V5NiSi2 (P-4m2) / r2SCAN-L (remark: doubtful: it includes the strain energy of another functional's geometry) / formation energy: -0.40 eV/atom
ordered MgCu2Si0.5Ge0.5S3Se (Cm), at 10 GPa / r2SCAN meta-GGA / longest Mg bond length in the first coordination shell: 2.487 Å / volume strain ε_V: -9.958 %
Ga2InRh (Cmcm) / r2SCAN meta-GGA / number of 4s electrons per gallium atom in filled states: 1.1 / centre of gravity of the occupied Ga 4s states with respect to the Fermi energy: -6.45 eV / number of 4p electrons per gallium atom in filled states: 2.0 / centre of gravity of the occupied Ga 4p states with respect to the Fermi energy: -3.85 eV
PbHf3O (Cmcm) / r2SCAN meta-GGA / volume: 18.1 Å^3/atom
B2 InY (Pm-3m) / BLYP / DOS near E_F (about ±0.2 eV): 0.622 states/eV per atom / Fermi-surface average of v_F: 4.275 10⁵ m/s / free-carrier plasma energy averaged over all directions: 3.792 eV / (ρλ)_avg over directions: 20.54 10⁻¹⁶ Ω m²
PbCo2Mg (P4/mmm) / DFT-LDA (remark: without LO-TO splitting) / highest-frequency Γ mode without LO–TO splitting: 309 cm^-1
Sc4NbRh5 (P4/mmm) / r2SCAN meta-GGA / dip position in the reflection spectrum: 430 nm / dip reflectance: 34 %
CsKPdC2 (P3m1) / DFT-LDA / volume: 24.8 Å^3/atom
AlZn2Ag4 (Cmmm), Sn-on-Al substitution, 1 in 4 / r2SCAN meta-GGA / unit cell dimension a: 6.972 Å / unit-cell edge length b: 8.300 Å / c lattice constant: 4.190 Å / average distance from the impurity site to the 12 nearest atoms: 2.889 Å / atomic volume change ΔΩ/Ω_0: 2.136 %
C13H15ClN2O4 (P-1) / r2SCAN+rVV10 shifted to the HSE06 gap / refractive index n (λ → ∞): 1.85 / ion-clamped dielectric constant: 3.43 / index of refraction at 589 nm: 2.05 / long-wavelength birefringence: 0.650 / birefringence Δn at 589 nm: 1.062 / photon energy hν at the 1 per micron onset of direct absorption: 2.60 eV
Hf3Ba2O8 (C2/m) / r2SCAN meta-GGA / rms atomic displacement of barium per Cartesian direction at 0 K: 0.036 Å / rms atomic displacement of hafnium per Cartesian direction at 0 K: 0.029 Å / rms atomic displacement of oxygen per Cartesian direction at 0 K: 0.056 Å
CuYO3 (Pnma) / r2SCAN+U / net magnetic moment μ: 0.00 μ_B/atom
Li7Ge2 (Cmmm), hole transport / r2SCAN with spin–orbit coupling (remark: The undoped crystal's own electrons and holes change the coefficient by 10 μV/K or more up to 10²¹ per cm³ at 300 K, up to 10²¹ at 600 K and up to 10²¹ at 900 K, and the second set's often at heavier doping and lower temperature too. Those values, of which some even have their sign reversed, hang on the overlap, and on giving electrons and holes the same relaxation time. r2SCAN can close a real gap. HSE06 gives these bands no gap) / S at carrier concentration 1e+18 cm⁻³ and T = 900 K: -11 μV/K / S at carrier concentration 1e+19 cm⁻³ and T = 900 K: -11 μV/K / S at carrier concentration 1e+20 cm⁻³ and T = 900 K: -11 μV/K / S at carrier concentration 1e+21 cm⁻³ and T = 900 K: -7 μV/K
RuFe2Sr3O9 (P-3m1) / r2SCAN+U / net magnetic moment μ: 0.40 μ_B/atom
Sn2ZrO6 (P-31m) / r2SCAN meta-GGA / electric field gradient V_zz at O: -7.97 ×10²¹ V/m² / EFG asymmetry parameter η at the O site: 0.10 / magnitude of the O quadrupole coupling constant: 4.93 MHz / max. NQR freq. (O): 1.48 MHz
FeCoCaF6 (P4_2nm) / r2SCAN+U / specific heat at constant volume at 298 K: 0.724 J/g·K